Simulation summary

Compound, Symmetry, Case, Functional, Remark, Result, experiment
Mg2CdZnS4, "P1, No. 1", -, DFT-HSE06, -, E_form -1.2 eV/atom, -
Li2SnTeO6, "Pnn2, No. 34", (102)-oriented surface, DFT-r2SCAN, may be polar, specific surface energy 1.4 J/m², -
YSc6Zr, "P-6m2, No. 187", -, DFT-r2SCAN, -, "bandwidth of hyperbolic dispersion 0.00 eV; mean ε2 over 800–2500 nm (interband only, no Drude term) 27", -
"Ge–Sb–Te–Se glass (25 at.% Ge, 9 at.% Sb, 5 at.% Te and 61 at.% Se)", -, -, r²SCAN+rVV10, a learned potential made the glass, electronic contribution to the dielectric constant 7.40; zero-frequency dielectric constant 11.6, -
Ge3Bi2Se2Te4, R3m, -, DFT-HSE06, -, calculated bandgap 0.2 eV, -
ZrIr2In, "P4/mmm, No. 123", -, LAK, -, electronic DOS in a window of about ±0.2 eV centered on the Fermi energy 0.296 states/eV per atom, -
actinium(III) bromide, "P6_3/m, No. 176", -, r²SCAN+rVV10 and r²SCAN, -, frequency of the strongest IR mode 110 cm-1; IR intensity of the most intense mode 174 km/mol; total integrated IR intensity 414 km/mol; highest infrared-active longitudinal optical mode frequency 164 cm-1, -
Ca5Mg4, "C2/m, No. 12", -, DFT-r2SCAN, -, average Bader volume of Ca 20.0 Å^3; average Bader volume of Mg 48.9 Å^3, -
Ba4Bi3F17, P1, -, r²SCAN shifted to the HSE06 gap+SOC, -, n(0) 1.71; clamped-ion dielectric permittivity ε(∞) 2.92; refractive index at 589 nm 1.73; static electronic birefringence 0.006; optical birefringence at 589 nm 0.006; Abbe number V_d 41, -
aluminum titanium oxide glass (Ti/(Al+Ti) = 0.25), -, -, r²SCAN+rVV10, a learned potential made the glass; this method failed its lab check; its conductivities tend to be low, thermal conductivity at 300 K from Allen-Feldman theory 1.45 W m⁻¹ K⁻¹; thermal diffusivity D at T = 300 K 0.561 mm²/s, -
GeSiS2Se2, C2, -, DFT-PBEsol, -, K_0 22 GPa, -
BaGe3O7, "P2_1, No. 4", H interstitial, "r²SCAN, against HSE06's band edges", -, "E_C − E_D 1.09 eV; acceptor CTL w.r.t. VBM 3.88 eV; min(E_T − E_V, E_C − E_T) for the deepest defect level 1.09 eV; E_f(H_i⁺) at the VBM referenced to H2(g) -2.76 eV", -
"Co–W–B glass (65 at.% Co, 9 at.% W and 26 at.% B)", -, -, DFT-r2SCAN, a learned potential made the glass, mass density ρ_m 9.736 g/cm³; CN_avg 11.995; average bond length d_avg 2.406 Å; energy of formation ΔE_f 0.039 eV/atom, -
K3La2TbSe6, "C2/m, No. 12", -, r²SCAN+rVV10, 4f levels left out, energy above the hull (EAH) 5 meV/atom; mass per unit volume 4.62 g/cm³, -
calcium wolframate, "P2_1/c, No. 14", -, DFT-r2SCAN, -, E_form -2.7 eV/atom, "CaWO4 (I41/a): formation enthalpy -1645.2 kJ/mol (single crystal, 298 K)"
CuReF6, "P-1, No. 2", -, DFT-r2SCAN, -, VB1–VB2 splitting in the spin channel of the VBM 0.01 eV, -
Mg2CoTa2O8, "C2/c, No. 15", temperature: 600 K, r²SCAN+U, -, 50% thermal conductivity accumulation frequency at 100 nm grain size 69 cm-1; 90% thermal conductivity accumulation frequency at 100 nm grain size 415 cm-1, -
CsC2N5, "C2/c, No. 15", -, DFT-r2SCAN, -, heat capacity per unit mass at constant volume and 298 K 0.510 J/(g K), -
YIr3P2, "C2/m, No. 12", -, DFT-r2SCAN, -, average Bader volume of Y 13.7 Å^3; average Bader volume of Ir 17.8 Å^3; average Bader volume of P 13.5 Å^3, -
Sr2AlGeAs, "P2_1/m, No. 11", "(100)-oriented surface, 14.6 Å thick", DFT-PBEsol, -, CBM depth below vacuum 3.1 eV, -
"Rh2Si/Si (111) stack, with segregated Ba", -, -, r²SCAN with HSE06 band edges, this method failed its lab check, Φ_Bn 0.55 eV; Φ_Bp 0.57 eV, -
Rb2Pd4U6S17, P4/mnc, -, DFT-r2SCAN, -, mean net atomic charge of Rb from Bader analysis 0.85 e; mean net atomic charge of Pd from Bader analysis 0.26 e; mean net atomic charge of U from Bader analysis 2.12 e; mean net atomic charge of S from Bader analysis -0.91 e, -
YTaN2, "P6_3/mmc, No. 194", -, MACE-MPA-0 (machine-learned potential), -, lowest zone-centre optic mode frequency (negative when imaginary) 92.86 cm-1, -
Cu2CdSnTe3Se, Cm, electrons, r²SCAN+SOC, "The undoped crystal's own electrons and holes change the coefficient by 10 μV/K or more up to 10¹⁹ per cm³ at 300 K, up to 10¹⁹ at 600 K and up to 10²⁰ at 900 K, and the second set's often at heavier doping and lower temperature too. Those values hang on the gap, and on giving electrons and holes the same relaxation time. r2SCAN usually makes a gap too narrow. HSE06 gives these bands a gap of 0.51 eV", "Seebeck coefficient (1e+18 cm⁻³ doping, 600 K) -61 μV/K; Seebeck coefficient (1e+19 cm⁻³ doping, 600 K) -103 μV/K; Seebeck coefficient (1e+20 cm⁻³ doping, 600 K) -96 μV/K", -